SbO5P(001) surface [C2/c] (a half layer of Sb termination above O) was studied in r2SCAN, where its outward displacement of the outermost Sb atoms relative to the slab centre equals -0.05 Å.
ZnPr2BaO5(112) surface [I4/mcm] (a half layer of Zn2O2 termination above O) was studied in r2SCAN, where its outward displacement of the outermost O atoms relative to the slab centre equals -0.34 Å and its outward displacement of the outermost Zn atoms relative to the slab centre equals -0.29 Å.
Within r2SCAN, the (010) surface of La6Si7Br3 [Pmmn] (ending in La over Br) is found to have an outward displacement of the outermost La atoms relative to the slab centre of -0.21 Å.
Within r2SCAN, the (110) surface of Pd5As [C2/m] (ending in Pd over Pd, As, Pd, Pd and Pd) is found to have an outward displacement of the outermost Pd atoms relative to the slab centre of -0.23 Å.
Sc5CP2(010) surface [Pbam] (Sc termination above P) was studied in r2SCAN, where its outward displacement of the outermost Sc atoms relative to the slab centre equals -0.12 Å.
Sr3Se2S(10-10) surface [P-3m1] (Se (out of SrSe) termination above Sr (out of SrSe) and SrS) was studied in r²SCAN+rVV10, where its outward displacement of the outermost Se atoms relative to the slab centre equals -0.18 Å.
Within r2SCAN, Sn3Ce(111) surface [Pm-3m] (Sn3Ce termination above Sn3Ce) is found to have an outward displacement of the outermost Ce atoms relative to the slab centre of -0.17 Å and an outward displacement of the outermost Sn atoms relative to the slab centre of 0.02 Å.
The (010) surface of CuBeGaSe3 [Cm] (ending in CuBeGaSe3 over CuBeGaSe3) was studied in r2SCAN, where its outward displacement of the outermost Cu atoms relative to the slab centre equals -0.52 Å, its outward displacement of the outermost Be atoms relative to the slab centre equals -0.54 Å and its outward displacement of the outermost Ga atoms relative to the slab centre equals -0.49 Å.
Fe2SrOS2(011) surface [Pmmn] (FeS2 termination above Sr) was studied in r2SCAN, where its outward displacement of the outermost Fe atoms relative to the slab centre equals -0.17 Å.
Within r2SCAN, Fe2BaP2(101) surface [I4/mmm] (a half layer of Ba termination above Fe) is found to have an outward displacement of the outermost Ba atoms relative to the slab centre of -0.20 Å.
Within r2SCAN, the (110) surface of Mg3V2O8 [Cmce] (ending in O over half a plane of O and MgVO) is found to have an outward displacement of the outermost O atoms relative to the slab centre of 0.11 Å.
Al3GaO6(10-11) surface [R-3] (AlO termination above O and AlO) was studied in r2SCAN, where its outward displacement of the outermost Al atoms relative to the slab centre equals -0.39 Å and its outward displacement of the outermost O atoms relative to the slab centre equals -0.08 Å.
Within r2SCAN, NiCaGe2(110) surface [Cmcm] (Ca termination above Ge) is found to have an outward displacement of the outermost Ca atoms relative to the slab centre of -0.22 Å.
Within r²SCAN+rVV10, the (001) surface of anti-Ruddlesden–Popper Ba4As2O [I4/mmm] (ending in Ba over As) is found to have an outward displacement of the outermost Ba atoms relative to the slab centre of 0.02 Å.
Within r²SCAN+rVV10, MnSmCsSe3(021) surface [Cmcm] (a half layer of Sm termination above Se) is found to have an outward displacement of the outermost Sm atoms relative to the slab centre of -0.38 Å.
A (001) slab of samarium ditelluride (SmTe2) [P4/nmm] (Te termination above Sm) was studied in r²SCAN+rVV10, where its outward displacement of the outermost Te atoms relative to the slab centre equals 0.09 Å.